Computed values

r2SCAN predicts that the Rh-Ag-In compound Rh4AgIn5 (P4/mmm) has a states at the Fermi level per eV per atom of its element (Rh 4d) of 0.52, a states at the Fermi level per eV per atom of its element (Ag 4d) of 0.047, a states at the Fermi level per eV per atom of its element (In 5s) of 0.043 and a states at the Fermi level per eV per atom of its element (In 5p) of 0.20.
r2SCAN predicts that YRu2Zn2C (yttrium ruthenium zinc carbide) (P4/mmm) has a states at the Fermi level per eV per atom of its element (Y 4d) of 0.58, a states at the Fermi level per eV per atom of its element (Ru 4d) of 0.57, a states at the Fermi level per eV per atom of its element (Zn 3d) of 0.015 and a states at the Fermi level per eV per atom of its element (C 2p) of 0.16.
r2SCAN gives the Mo-Ni-Cu compound MoNi4Cu2 (Cmmm) a states at the Fermi level per eV per atom of its element (Mo 4d) of 0.80, a states at the Fermi level per eV per atom of its element (Ni 3d) of 0.78 and a states at the Fermi level per eV per atom of its element (Cu 3d) of 0.17.
r2SCAN gives BaIr2Si2 (barium iridium silicide) (P21/c) a states at the Fermi level per eV per atom of its element (Ba 5d) of 0.32, a states at the Fermi level per eV per atom of its element (Ir 5d) of 0.28 and a states at the Fermi level per eV per atom of its element (Si 3p) of 0.20.